We ran HSE06 hybrid DFT on K2SnAs2 [Ibam] and found that its maximum first-shell K–neighbour separation r$_{max}$ is 4.157 Å.